DFT results

| compound | space group | theory | result |
|---|---|---|---|
| monoclinic Cu1 La1 Se2 | C2/m | r²SCAN | lowest optical-branch frequency at the BZ center (negative for an imaginary mode) 51.04 cm^-1; directionally averaged linear coefficient of thermal expansion (CTE) at 300 K 13.79 ×10⁻⁶ K⁻¹; average Grüneisen parameter at 300 K 1.395; heat capacity at constant pressure (300 K) 98.24 J/(mol K); 298.15 K entropy 161.72 J/(mol K) |
| trigonal Ir1 O6 Pt1 Sr1 | P312 | r²SCAN | constant-volume heat capacity (Cv, 50 K) 32.4 J/(mol K); constant-volume heat capacity (Cv, 100 K) 72.0 J/(mol K); constant-volume heat capacity (Cv, 200 K) 132.3 J/(mol K); constant-volume heat capacity (Cv, 298 K) 168.3 J/(mol K); constant-volume heat capacity (Cv, 600 K) 207.0 J/(mol K); constant-volume heat capacity (Cv, 1000 K) 217.8 J/(mol K) |